Crystal & Space group & Functional & Result \\
\hline
CaPd$_{2}$Al$_{10}$ & Cmcm, orthorhombic & r²SCAN & abs(C$_{Q}$) for Pd 22.6 MHz; highest ν$_{NQR}$(Pd) 6.09 MHz \\
CrSb(PO$_{4}$)$_{2}$ & P2$_{1}$/m, monoclinic & r²SCAN+U & abs(C$_{Q}$) for Sb 358 MHz; highest ν$_{NQR}$(Sb) 106 MHz \\
Ga$_{2}$AlN$_{3}$ & Imm2, orthorhombic & r²SCAN & abs(C$_{Q}$) for Al 0.935 MHz; highest ν$_{NQR}$(Al) 0.280 MHz \\
K2ThRe2N6 & C2/m & r²SCAN & abs(C$_{Q}$) for Th 1648 MHz; highest ν$_{NQR}$(Th) 454 MHz; main component V$_{zz}$ of the EFG tensor at Re 38.3 ×10²¹ V/m²; EFG asymmetry parameter η at the Re site 0.09; abs(C$_{Q}$) for Re 1796 MHz; highest ν$_{NQR}$(Re) 538 MHz \\
La$_{4}$Co$_{2}$Ni & I-42d, tetragonal & r²SCAN & abs(C$_{Q}$) for Co 81.4 MHz; highest ν$_{NQR}$(Co) 17.1 MHz; main component V$_{zz}$ of the EFG tensor at Ni -6.61 ×10²¹ V/m²; EFG asymmetry parameter η at the Ni site 0.00; abs(C$_{Q}$) for Ni 25.9 MHz; highest ν$_{NQR}$(Ni) 12.9 MHz \\
SrGaSn & P3m1, trigonal & r²SCAN & abs(C$_{Q}$) for Ga 8.68 MHz; highest ν$_{NQR}$(Ga) 4.34 MHz; main component V$_{zz}$ of the EFG tensor at Sn -1.91 ×10²¹ V/m²; EFG asymmetry parameter η at the Sn site 0.00 \\
BaVOF5 & Pbcm & r²SCAN & abs(C$_{Q}$) for V 9.47 MHz; highest ν$_{NQR}$(V) 2.03 MHz; main component V$_{zz}$ of the EFG tensor at O -3.70 ×10²¹ V/m²; EFG asymmetry parameter η at the O site 0.07; abs(C$_{Q}$) for O 2.29 MHz; highest ν$_{NQR}$(O) 0.687 MHz \\
Pd4Zn2InSn & P4/mmm & r²SCAN & abs(C$_{Q}$) for In 9.28 MHz; highest ν$_{NQR}$(In) 1.55 MHz; main component V$_{zz}$ of the EFG tensor at Sn 0.90 ×10²¹ V/m²; EFG asymmetry parameter η at the Sn site 0.00 \\
CsRbGeTeS$_{2}$ & C2/m, monoclinic & r²SCAN+rVV10 & abs(C$_{Q}$) for Rb 8.85 MHz; highest ν$_{NQR}$(Rb) 5.05 MHz; main component V$_{zz}$ of the EFG tensor at Ge -8.73 ×10²¹ V/m²; EFG asymmetry parameter η at the Ge site 0.74; abs(C$_{Q}$) for Ge 41.4 MHz; highest ν$_{NQR}$(Ge) 6.58 MHz \\
Hf$_{2}$Ni$_{2}$GaSb & I-42d, tetragonal & r²SCAN & abs(C$_{Q}$) for Ni 12.0 MHz; highest ν$_{NQR}$(Ni) 6.87 MHz; main component V$_{zz}$ of the EFG tensor at Ga -1.51 ×10²¹ V/m²; EFG asymmetry parameter η at the Ga site 0.00; abs(C$_{Q}$) for Ga 6.25 MHz; highest ν$_{NQR}$(Ga) 3.12 MHz \\
BaSrMgWO$_{6}$ & F-43m, cubic & r²SCAN & abs(C$_{Q}$) for O 0.593 MHz; highest ν$_{NQR}$(O) 0.158 MHz \\
C$_{7}$HClKNO$_{4}$ & P2$_{1}$/c, monoclinic & r²SCAN+rVV10 & abs(C$_{Q}$) for N 3.54 MHz; highest ν$_{NQR}$(N) 3.00 MHz; main component V$_{zz}$ of the EFG tensor at H 2.75 ×10²¹ V/m²; EFG asymmetry parameter η at the H site 0.09; abs(C$_{Q}$) for H 0.190 MHz; highest ν$_{NQR}$(H) 0.147 MHz \\
TiMn$_{2}$Pt$_{9}$ & P4/mmm, tetragonal & r²SCAN & abs(C$_{Q}$) for Mn 1.65 MHz; highest ν$_{NQR}$(Mn) 0.494 MHz \\
C14H21N3OS & P-1 & r²SCAN+rVV10 & abs(C$_{Q}$) for S 36.5 MHz; highest ν$_{NQR}$(S) 18.9 MHz \\
HfZrCo$_{2}$Zn & Imm2, orthorhombic & r²SCAN & abs(C$_{Q}$) for Zr 8.80 MHz; highest ν$_{NQR}$(Zr) 2.45 MHz; main component V$_{zz}$ of the EFG tensor at Co -1.22 ×10²¹ V/m²; EFG asymmetry parameter η at the Co site 0.73; abs(C$_{Q}$) for Co 12.4 MHz; highest ν$_{NQR}$(Co) 2.51 MHz \\
La$_{3}$Ni$_{3}$Bi & P6$_{3}$/m, hexagonal & r²SCAN & abs(C$_{Q}$) for Ni 11.3 MHz; highest ν$_{NQR}$(Ni) 5.85 MHz; main component V$_{zz}$ of the EFG tensor at Bi -10.8 ×10²¹ V/m²; EFG asymmetry parameter η at the Bi site 0.00; abs(C$_{Q}$) for Bi 110 MHz; highest ν$_{NQR}$(Bi) 18.4 MHz \\
CaGa2Si2 & P-3m1 & r²SCAN & abs(C$_{Q}$) for Ga 20.4 MHz; highest ν$_{NQR}$(Ga) 10.2 MHz; main component V$_{zz}$ of the EFG tensor at Si -0.59 ×10²¹ V/m²; EFG asymmetry parameter η at the Si site 0.00 \\
CsSr2Br5 & Immm & r²SCAN+rVV10 & abs(C$_{Q}$) for Sr 15.7 MHz; highest ν$_{NQR}$(Sr) 2.58 MHz \\
ZnMnO$_{3}$ & C2/m, monoclinic & r²SCAN+U & abs(C$_{Q}$) for Mn 5.14 MHz; highest ν$_{NQR}$(Mn) 1.44 MHz \\
La$_{5}$Pd$_{2}$Bi & I4/mcm, tetragonal & r²SCAN & abs(C$_{Q}$) for Bi 37.6 MHz; highest ν$_{NQR}$(Bi) 6.26 MHz \\
PmCuOS & P4/nmm & r²SCAN & abs(C$_{Q}$) for O 0.757 MHz; highest ν$_{NQR}$(O) 0.227 MHz; main component V$_{zz}$ of the EFG tensor at S -1.24 ×10²¹ V/m²; EFG asymmetry parameter η at the S site 0.00; abs(C$_{Q}$) for S 2.08 MHz; highest ν$_{NQR}$(S) 1.04 MHz \\
SrLaCoFeO$_{6}$ & Cm, monoclinic & r²SCAN+U & abs(C$_{Q}$) for La 18.3 MHz; highest ν$_{NQR}$(La) 3.59 MHz; main component V$_{zz}$ of the EFG tensor at Co 11.8 ×10²¹ V/m²; EFG asymmetry parameter η at the Co site 0.25; abs(C$_{Q}$) for Co 120 MHz; highest ν$_{NQR}$(Co) 25.5 MHz \\
ordered Cs$_{1.5}$Li$_{0.5}$ThSe$_{3}$ & C2/m, monoclinic & r²SCAN+rVV10 & abs(C$_{Q}$) for Th 711 MHz; highest ν$_{NQR}$(Th) 213 MHz \\
Ca$_{2}$Pd$_{2}$Bi$_{3}$ & C2/m, monoclinic & r²SCAN+rVV10 & abs(C$_{Q}$) for Pd 32.4 MHz; highest ν$_{NQR}$(Pd) 8.63 MHz \\